| crystal | space group | case | theory | remark | result |
|---|---|---|---|---|---|
| V$_{2}$O$_{11}$Se$_{2}$ | C2/c, No. 15 | lithium in an interstitial position ($\mathrm{Li_{i}}$) | r2SCAN with HSE06 band edges | - | free-to-bound emission linewidth at 300 K (hole capture in charge state 0) 0.55 eV |
| titanite-type TaAlCaO$_{5}$ | - | aluminum on the calcium site (AlCa) | r2SCAN with HSE06 band edges | - | free-to-bound emission linewidth at 300 K (hole capture in charge state 0) 0.75 eV |
| ZrCaGeO$_{5}$ | P$\bar{1}$, No. 2 | aluminum incorporated on the germanium sublattice (AlGe) | r2SCAN with HSE06 band edges | - | emission FWHM at 300 K for electron capture in charge state 0 0.77 eV |
| rhombohedral AlBiO$_{3}$ | R3c, No. 161 | tin incorporated on the bismuth sublattice (SnBi) | r2SCAN with HSE06 band edges | - | free-to-bound emission linewidth at 300 K (hole capture in charge state -1) 0.61 eV |
| clinopyroxene MgGeO$_{3}$ | C2/c, No. 15 | germanium on the magnesium site (GeMg), site multiplicity 4, Wyckoff letter e, coordinates 0 0.09 0.25 | r2SCAN with HSE06 band edges | further charges may be stable | free-to-bound emission linewidth at 300 K (hole capture in charge state 0) 0.71 eV |
| ordered Ge$_{0.25}$Si$_{0.75}$O$_{2}$ | P3$_{2}$21, No. 154 | fluorine incorporated on the oxygen sublattice (FO), crystallographic site 6c, frac. coords. [0.06, 0.85, 0.56] | r2SCAN with HSE06 band edges | further charges may be stable | free-to-bound emission linewidth at 300 K (hole capture in charge state -1) 0.93 eV |
| InAsS$_{4}$ | I$\bar{4}$, No. 82 | missing arsenic atom (VAs) | r2SCAN+rVV10 with HSE06 band edges | further charges may be stable | emission FWHM at 300 K for electron capture in charge state 0 0.46 eV |
| BaSnF6 | R-3 | oxygen atom occupying a fluorine lattice site | r2SCAN with HSE06 band edges | - | free-to-bound emission linewidth at 300 K (hole capture in charge state -1) 0.75 eV |